At the DFT-r2SCAN level, Bi₂MgTiO₆ (space group R3) shows a spontaneous electric polarisation (P_s) of 107 μC cm⁻², an upper bound on the polarization switching barrier of 59.1 meV/atom, an upper bound on the polar well depth of 37.3 meV/atom, an upper limit of the intrinsic coercive field of 24.4 MV/cm and an energy of the nonpolar reference structure relative to the polar phase of 37.3 meV/atom. At the DFT-r2SCAN level, Li₈TaNb₇O₂₄ (space group R3) shows a spontaneous electric polarisation (P_s) of 80.6 μC cm⁻², an upper bound on the polarization switching barrier of 27.9 meV/atom, an upper bound on the polar well depth of 27.9 meV/atom, an upper limit of the intrinsic coercive field of 10.7 MV/cm and an energy of the nonpolar reference structure relative to the polar phase of 27.9 meV/atom.